{"formula": "BaLa2Te3", "sg": "P-3m1", "xc": "r2SCAN+rVV10", "ρλ along the worst axis [×10⁻¹⁶ Ω m²]": 59.2}
{"formula": "Y3Cu2Ag3", "sg": "P-62m", "xc": "r²SCAN", "ρλ along the worst axis [×10⁻¹⁶ Ω m²]": 24.7}
{"formula": "CrNi4Cu", "sg": "P4/mmm", "xc": "r²SCAN", "ρλ along the worst axis [×10⁻¹⁶ Ω m²]": 15.0, "spin polarization of the current [%]": 26}
{"formula": "Ca3Pd3Al", "sg": "Cmcm", "xc": "r²SCAN", "ρλ along the worst axis [×10⁻¹⁶ Ω m²]": 30.6}
{"formula": "ScHf2Pd3", "sg": "P4/mmm", "xc": "r²SCAN", "ρλ along the worst axis [×10⁻¹⁶ Ω m²]": 13.7}
{"formula": "1T-NbTe2", "sg": "P-3m1", "xc": "r2SCAN+rVV10", "ρλ along the worst axis [×10⁻¹⁶ Ω m²]": 94.0}
{"formula": "Sr2Pt3ZnAl4", "sg": "P-4m2", "xc": "r²SCAN", "ρλ along the worst axis [×10⁻¹⁶ Ω m²]": 30.3}
{"formula": "Ti2NiGa", "sg": "P4/mmm", "xc": "r²SCAN", "ρλ along the worst axis [×10⁻¹⁶ Ω m²]": 37.6, "spin polarization of the current [%]": 20}
{"formula": "Nb2VSe4", "sg": "C2/m", "xc": "r²SCAN", "ρλ along the worst axis [×10⁻¹⁶ Ω m²]": 112}
{"formula": "Sc3N2S", "sg": "P-3m1", "xc": "r²SCAN", "ρλ along the worst axis [×10⁻¹⁶ Ω m²]": 90.8}
{"formula": "AgAl", "sg": "P4/nmm", "xc": "r²SCAN", "ρλ along the worst axis [×10⁻¹⁶ Ω m²]": 14.1}
{"formula": "AsTe5", "sg": "Cmmm", "xc": "r2SCAN+rVV10", "ρλ along the worst axis [×10⁻¹⁶ Ω m²]": 23.6}
{"formula": "Ca2Ni3RhP4", "sg": "P-4m2", "xc": "r²SCAN", "ρλ along the worst axis [×10⁻¹⁶ Ω m²]": 33.8}
{"formula": "CaCoGa4", "sg": "Pmma", "xc": "r²SCAN", "ρλ along the worst axis [×10⁻¹⁶ Ω m²]": 30.1}
{"formula": "ScAl2", "sg": "Cmmm", "xc": "r²SCAN", "ρλ along the worst axis [×10⁻¹⁶ Ω m²]": 22.2}
{"formula": "Sc2TiRu2", "sg": "Cmmm", "xc": "r²SCAN", "ρλ along the worst axis [×10⁻¹⁶ Ω m²]": 20.6}
{"formula": "Y4Cu3Zn", "sg": "Pmmm", "xc": "r²SCAN", "ρλ along the worst axis [×10⁻¹⁶ Ω m²]": 18.3}
{"formula": "VCrC", "sg": "P21/c", "xc": "r²SCAN", "ρλ along the worst axis [×10⁻¹⁶ Ω m²]": 33.8}
{"formula": "Pd8InGe2", "sg": "Immm", "xc": "r²SCAN", "ρλ along the worst axis [×10⁻¹⁶ Ω m²]": 18.0}
{"formula": "Pd8Si2As", "sg": "C2/m", "xc": "r²SCAN", "ρλ along the worst axis [×10⁻¹⁶ Ω m²]": 19.5}
{"formula": "Ta5W4Ru", "sg": "P4/mmm", "xc": "r²SCAN", "ρλ along the worst axis [×10⁻¹⁶ Ω m²]": 18.0}
{"formula": "La3RhIrPtSn3", "sg": "P-6", "xc": "r²SCAN", "ρλ along the worst axis [×10⁻¹⁶ Ω m²]": 31.2}
{"formula": "BaAu4Ga", "sg": "C2/m", "xc": "r²SCAN", "ρλ along the worst axis [×10⁻¹⁶ Ω m²]": 24.5}
{"formula": "RhPdGe2", "sg": "P21/m", "xc": "r²SCAN", "ρλ along the worst axis [×10⁻¹⁶ Ω m²]": 32.4}